AlNa3F6 [R-3, no. 148]
functional: r2SCAN+rVV10
E_f: -3.42 eV/atom
measured: AlNa3F6 (α, P21/c): formation enthalpy = -3309.5 kJ/mol (298 K)

Ru4Rh3Pt9 [Pm-3m]
functional: r2SCAN
E_f: 0.04 eV/atom

BCN [Cmc2_1, no. 36]
functional: r2SCANh
calculated minimum direct energy gap: 1.34 eV
crystal density: 2.19 g cm⁻³
ΔE vs. competing phases: 171 meV/atom
measured: BCN (hexagonal): density = 2.221 g/cm³ (powder, X-ray density, sample 3 of 3, X-ray diffraction)

CaPd2P2 [I4/mmm]
functional: r2SCAN
near-Fermi-level density of states (DOS, window half-width ≈ 0.2 eV): 0.350 states/eV per atom
direction-averaged Drude plasma frequency: 5.090 eV
intraband plasma frequency ωp (E ∥ ab): 4.449 eV
Drude plasma energy ħω_p along the c axis: 6.176 eV
directionally averaged resistivity–mean free path product: 13.28 10⁻¹⁶ Ω m²
ρ0λ within the basal plane: 16.45 10⁻¹⁶ Ω m²

MgPdBe4 [F-43m]
functional: r2SCAN+rVV10
free-carrier plasma frequency along the direction where it is highest: 2.02 eV

Ti3HfCN3 [P4mm]
functional: SevenNet-0 (machine-learned potential)
min. optical phonon freq. at Γ (imag. as negative): 99.34 cm^-1

W3Nb [Cmmm, no. 65], -1.5% biaxial strain in the (001) plane
functional: PBEsol
calculated bandgap: 0.00 eV

Lu3GaO6 [Cmc21]
functional: r2SCAN
crystal density: 9.17 g cm⁻³
ΔE vs. competing phases: 15 meV/atom
cohesion energy: 6.70 eV/atom

Sc2Se2BrCl [Pmm2]
functional: HSE06+D3
calculated minimum direct energy gap: 2.29 eV
crystal density: 4.08 g cm⁻³
ΔE vs. competing phases: 18 meV/atom

Zr2VN3 [P-3m1, no. 164]
functional: PET-OMat-S (machine-learned potential)
remark: without LO-TO splitting
ω_max(Γ): 515 cm^-1

TaOIBr [C2/m]
functional: r2SCAN+rVV10
calculated bandgap: 1.02 eV

zincblende BeTe
functional: PET-OMAD-S+D3(BJ) (machine-learned potential)
atomic volume: 21.3 Å^3/atom

BaAl2Si2 [Pnma], (010) surface, 8.5 Å film
functional: MACE-MPA-0 (machine-learned potential)
surface energy: 0.77 J/m2

δ′-NbN, +2% biaxial strain in the (0001) plane, other dimensions held
functional: PBEsol
min. optical phonon freq. at Γ (imag. as negative): 153.5 cm^-1
ρph(300 K) in the ab plane: 18.16 uOhm cm
ρc (phonon-limited, 300 K): 14.49 uOhm cm
dimensionless electron–phonon coupling λel-ph: 0.214
300 K electron mean free path: 13.08 nm
measured: unstrained NbN (phase not stated): resistivity = 58 μΩ cm, electron–phonon coupling constant = 0.95 (femtosecond pump-probe reflectivity); unstrained NbN (δ, cubic, B1 (rock-salt), Fm-3m): resistivity = 60 μΩ cm

antifluorite Na2S [Fm-3m, no. 225], at 4 GPa
functional: GLLB-SC
effective mass of electrons: 0.37 m_e

SnSbAs2 [R-3m, no. 166]
functional: r2SCAN
G: 32 GPa
Young modulus: 85 GPa

InFeN2 [Pna2_1, no. 33]
functional: r2SCAN
crystal density: 6.20 g cm⁻³
ΔE vs. competing phases: 46 meV/atom
cohesion energy: 4.23 eV/atom

Rb2Yb2Pt7 [P-3m1]
functional: r2SCAN
maximum local moment m_max: 0.32 μB
μ0M: 0.03 T
unsigned degree of spin polarisation at EF: 61 %
energetic preference for ferromagnetism over the lowest-lying alternative ordering: 0.0 meV per magnetic atom

TiSb2 [I4/mcm, no. 140], +1.5% biaxial strain in the (001) plane
functional: PBEsol
remark: doubtful
room-temperature resistivity: 51.3 uOhm cm

IrCu3 [R-3m]
functional: LDA
near-Fermi-level density of states (DOS, window half-width ≈ 0.4 eV): 0.603 states/eV per atom

Zr2CBi2 [P-3m1, no. 164]
functional: r2SCAN+rVV10
crystal density: 9.01 g cm⁻³
ΔE vs. competing phases: -28 meV/atom
cohesion energy: 5.63 eV/atom
D(EF): 0.33 per eV per atom

tetragonal Na3SbS4
functional: r2SCANh
calculated bandgap: 3.15 eV

ThCrI4Br2 [C2/c, no. 15]
functional: r2SCAN+U
remark: the magnetic order is undecided
maximum local moment m_max: 3.76 μB
μ0M: 0.14 T
energetic preference for ferromagnetism over the lowest-lying alternative ordering: 0.0 meV per magnetic atom

PbTeF6 [Fdd2]
functional: HSE06
calculated bandgap: 6.42 eV